Compound  Symmetry  Theory  Result
GaIn₂AlN₄  I4̄, No. 82  PET-OMAD-S (machine-learned potential)  elastic stiffness c44 102.1 GPa; VRH Poisson's ratio 0.311; empirical Vickers hardness estimate 10.35 GPa; vL (polycrystal) 6.400 km s⁻¹; shear sound speed (polycrystalline) 3.351 km s⁻¹; elastic Debye temperature θD 474.5 K
TiZnPt₁₀P₂  I4/mmm, No. 139  PET-MAD-S 1.6 (machine-learned potential)  elastic stiffness c44 58.71 GPa; VRH Poisson's ratio 0.345; vL (polycrystal) 4.238 km s⁻¹; shear sound speed (polycrystalline) 2.063 km s⁻¹; elastic Debye temperature θD 279.1 K
IrSn₂  Fm3̄m, No. 225  vdW-DF-C09  elastic stiffness c44 30.01 GPa; VRH Poisson's ratio 0.378; vL (polycrystal) 4.032 km s⁻¹; shear sound speed (polycrystalline) 1.783 km s⁻¹; elastic Debye temperature θD 214.6 K